Calculated properties

r²SCAN, for the best-conducting or the mean polarisation gives cubic MgAgSb [F-43m] a lowest plasmon resonance energy (max-conductivity or avg. polarization) of 0.54 eV.
PBEsol, for the best-conducting or the mean polarisation gives tetragonal Li6Zr2Pt4Cd3 [I4/mmm] (wavelength: 633, thickness: 10) a lowest plasmon resonance energy (max-conductivity or avg. polarization) of 11.35 eV.
r²SCAN+rVV10, for the best-conducting or the mean polarisation predicts that YTe2 [P4/nmm] has a lowest plasmon resonance energy (max-conductivity or avg. polarization) of 16.40 eV.
PBEsol, for the best-conducting or the mean polarisation predicts that hexagonal Lu2InC [P63/mmc] (wavelength: 633, thickness: 10) has a lowest plasmon resonance energy (max-conductivity or avg. polarization) of 13.37 eV.